[r2SCAN+U and HSE06] Mn₂Na₃O₆Sb (#12): electronic permittivity = 3.29, ionic permittivity = 6.95, refractive index = 1.81, birefringence = 0.182, reflectance below the gap = 0.084, electronic polarisability = 14.5 Å³ per formula unit
[DFT-r2SCAN] half-Heusler PtSnTi: electronic permittivity = 18.2, ionic permittivity = 5.71, refractive index = 4.27, birefringence = 0.000, reflectance below the gap = 0.385, electronic polarisability = 12.0 Å³ per formula unit
[DFT-HSE06] BaCu₂S₄Si (#23): electronic permittivity = 5.08, refractive index = 2.25, birefringence = 0.099, reflectance below the gap = 0.149, electronic polarisability = 24.6 Å³ per formula unit
[DFT-HSE06] CsNbO3 (P21/c): electronic permittivity = 3.25, refractive index = 1.80, birefringence = 0.118, reflectance below the gap = 0.082, electronic polarisability = 9.72 Å³ per formula unit